Computed values

crystal & space group & functional & remark & result \\
\hline
YCu2Er & Fm-3m & PBE+U & - & unit cell volume 332.8 Å³; number of formula units Z 4; volume per atom 20.80 Å³ \\
La5Y4Sc & P4/mmm & r²SCAN & - & conventional cell volume 348.5 Å³; number of atoms in the cell 10 \\
hexagonal Sr2Rh9B6 & P6/mmm & r²SCAN & - & cell volume V 235.4 Å³; number of atoms in the cell 17 \\
hexagonal LaBr3 & - & r²SCAN & - & volume of the unit cell 254.7 Å³; number of formula units Z 2 \\
triclinic K2ReBrCl6 & P1 & r²SCAN+rVV10 & - & volume of the unit cell 323.0 Å³; number of atoms in the cell 10 \\
tetragonal Ba4Bi2O & I4mm & PET-OMat-S+D3(BJ) (machine-learned potential) & - & conventional cell volume (Z = 2) 523.5 Å³ \\
orthorhombic Mn2Pt & Pnma & r²SCAN & - & unit cell volume (12 atoms) 176.0 Å³ \\
trigonal YScInN3 & P3m1 & PET-MAD-S 1.6 (machine-learned potential) & - & unit cell volume 76.83 Å³; number of formula units Z 1 \\
tetragonal RbAgSe & P4/nmm & r²SCAN & - & cell volume V 169.7 Å³; number of atoms in the cell 6 \\
monoclinic Bi2MnO3F3 & Cc & r²SCAN+rVV10 & - & cell volume V 476.6 Å³; number of formula units Z 4; volume per atom 13.24 Å³ \\
orthorhombic NbMo3Se8 & Pmm2 & GFN1-xTB (tight binding) & doubtful: it relaxed to a cell whose proportions differ from the given one's by over 8% & conventional cell volume 230.8 Å³; number of atoms in the cell 12; volume per atom 19.23 Å³ \\
orthorhombic RbGeCl5 & Imm2 & r²SCAN+rVV10 & - & unit-cell volume 465.6 Å³; number of formula units Z 2 \\
tetragonal Nb4Ge4Sb3Te & P4mm & r²SCAN & - & unit-cell volume (12 atoms) 232.1 Å³; volume per atom 19.34 Å³ \\
triclinic Bi3W2SbO12 & P1 & r²SCAN & - & cell volume V 250.0 Å³; number of formula units Z 1 \\
monoclinic SnSi & Cm & r²SCAN & - & conventional cell volume 538.4 Å³; number of formula units Z 10 \\
rock-salt YBi & - & MACE-MPA-0 (machine-learned potential) & - & unit cell volume (8 atoms) 256.0 Å³ \\
tetragonal BeZnSiGeAs4 & I-4 & GAM & - & conventional cell volume 350.1 Å³; number of formula units Z 2; volume per atom 21.88 Å³ \\
orthorhombic Cu2CdSnSe2Te2 & Fmm2 & r²SCAN & - & volume of the conventional unit cell (Z = 4) 874.9 Å³ \\
NbGa & Cmcm & LDA & - & unit cell volume (Z = 4) 126.6 Å³ \\
ZrIn2Al & I-4m2 & SevenNet-0 (machine-learned potential) & - & unit cell volume 166.9 Å³; number of atoms in the cell 8; volume per atom 20.86 Å³ \\
monoclinic Ag2HgGeSe2S2 & Pc & r²SCAN & - & cell volume V (16 atoms) 397.4 Å³ \\
orthorhombic La2Lu4IrTe2 & Amm2 & PBEsol & - & cell volume 468.8 Å³; number of formula units Z 2 \\
tetragonal V5Mn3 & P4/mmm & PET-OMat-S (machine-learned potential) & - & cell volume V (8 atoms) 97.71 Å³ \\
orthorhombic GaAl2AsP2 & Imm2 & r²SCAN & - & unit-cell volume 254.7 Å³; number of formula units Z 2; volume per atom 21.23 Å³ \\
monoclinic Fe3Sn4 & C2/m & r²SCAN & - & cell volume V 266.7 Å³; number of formula units Z 2 \\
monoclinic KAgV2Te2O12 & Cc & r²SCAN+U & - & unit cell volume (72 atoms) 1002 Å³ \\
trigonal CsRbZn2SbP & P-3m1 & r²SCAN & - & cell volume V 377.7 Å³; number of formula units Z 2 \\
tetragonal RuCo2AlC & P4/mmm & MACE-MPA-0 (machine-learned potential) & - & volume of the conventional unit cell 55.91 Å³; number of atoms in the cell 5; volume per atom 11.18 Å³ \\
trigonal VWFe4 & P-3m1 & r²SCAN & - & volume of the unit cell (Z = 2) 153.2 Å³ \\
In3Al2N3As2 & Cm & PET-OMat-S (machine-learned potential) & - & unit cell volume 361.0 Å³; number of formula units Z 2 \\
PbHgSeTe & P3m1 & BEEF-vdW & - & unit cell volume (Z = 3) 481.4 Å³ \\
trigonal ordered In0.5Al0.5As & P3m1 & SCAN & - & cell volume V (4 atoms) 101.5 Å³ \\